Calculated properties

Task: estimate the PBEsol result for WTi [#129].
Answer: elastic constant C13 136.4 GPa, elastic constant C33 238.1 GPa, elastic constant C44 58.27 GPa, Poisson's ratio (Hill average) 0.341, longitudinal speed of sound in a polycrystal 4.768 km/s and transverse speed of sound in a polycrystal 2.340 km/s

Q: What does HSE06 give for ZnPdSr [#187]?
A: The elastic constant C13 is 31.76 GPa, the elastic constant C33 is 51.27 GPa, the elastic constant C44 is 22.39 GPa, the Poisson's ratio (Hill average) is 0.328, the longitudinal speed of sound in a polycrystal is 3.536 km/s and the transverse speed of sound in a polycrystal is 1.790 km/s.

Q: What does LDA give for CaCdTe2 [#123]?
A: The elastic constant C13 is 24.65 GPa, the elastic constant C33 is 103.3 GPa, the elastic constant C44 is 13.48 GPa, the Poisson's ratio (Hill average) is 0.306, the longitudinal speed of sound in a polycrystal is 3.722 km/s and the transverse speed of sound in a polycrystal is 1.970 km/s.

Q: What does PBEsol give for KBO2 [I-42d]?
A: The elastic constant C13 is 103.7 GPa, the elastic constant C33 is 219.5 GPa, the elastic constant C44 is 36.89 GPa, the Poisson's ratio (Hill average) is 0.323, the longitudinal speed of sound in a polycrystal is 8.301 km/s and the transverse speed of sound in a polycrystal is 4.242 km/s.